Simulation summary

r2SCAN run on orthorhombic SrCa3Sn2 in Pmc2_1 finished: distance to the next valence band = 0.22 eV
r2SCAN+rVV10 run on triclinic C12H12N2O4 in P-1 finished: distance to the next valence band = 0.17 eV
r2SCAN+rVV10 run on monoclinic Cs3La2DyS6 in C2/m finished: distance to the next valence band = 0.00 eV
r2SCAN run on tetragonal YTeF in P4/nmm finished: distance to the next valence band = 0.00 eV
r2SCAN run on rhombohedral Ba2YBiO6 in R-3 finished: distance to the next valence band = 0.00 eV
r2SCAN run on triclinic Li3Ga(BO3)2 in P-1 finished: distance to the next valence band = 0.07 eV
r2SCAN+rVV10 run on orthorhombic RbLuZnSe3 in Cmcm finished: distance to the next valence band = 0.08 eV
r2SCAN run on KNa2H3 in P-3m1 finished: distance to the next valence band = 0.13 eV
r2SCAN run on trigonal ErAlTeO6 in P-31c finished: distance to the next valence band = 0.00 eV
r2SCAN run on orthorhombic Na5ReN4 in Pmmn finished: distance to the next valence band = 0.02 eV
r2SCAN run on trigonal CaMg2RuH8 in P-3m1 finished: distance to the next valence band = 0.78 eV
r2SCAN run on monoclinic NaTiSbO5 in C2/c finished: distance to the next valence band = 0.28 eV
r2SCAN run on monoclinic Na3La2YS6 in C2/m finished: distance to the next valence band = 0.00 eV
r2SCAN+rVV10 run on BaSe2S in Cc finished: distance to the next valence band = 0.42 eV
r2SCAN+rVV10 run on triclinic C14H18N2S6 in P-1 finished: distance to the next valence band = 0.17 eV
r2SCAN+rVV10 run on RbZrCl5 in C2/c finished: distance to the next valence band = 0.00 eV
r2SCAN run on BaTb2O4 in Pnma finished: distance to the next valence band = 0.00 eV
r2SCAN run on triclinic La3Y5O12 in P1 finished: distance to the next valence band = 0.02 eV
r2SCAN+rVV10 run on triclinic HgAlBr4 in P-1 finished: distance to the next valence band = 0.21 eV
r2SCAN run on monoclinic NaV2SbO8 in C2/m finished: distance to the next valence band = 0.27 eV
r2SCAN+rVV10 run on monoclinic Cs3Sm2TmSe6 in C2/m finished: distance to the next valence band = 0.00 eV
r2SCAN+rVV10 run on C5H11Cl2O3V in P-1 finished: distance to the next valence band = 0.09 eV
r2SCAN+rVV10 run on C6H15N3O9 in P21 finished: distance to the next valence band = 0.00 eV
r2SCAN run on tetragonal Sb2O2Se in I4/mmm finished: distance to the next valence band = 0.43 eV
r2SCAN+rVV10 run on monoclinic CsLiPbBr4 in P2_1/m finished: distance to the next valence band = 0.02 eV
r2SCAN+rVV10 run on rhombohedral NaYTeSe in R3m finished: distance to the next valence band = 0.00 eV
r2SCAN run on PbS2 in I4/mcm finished: distance to the next valence band = 0.33 eV
r2SCAN+rVV10 run on monoclinic Rb2MgThTe4 in P2/m finished: distance to the next valence band = 0.11 eV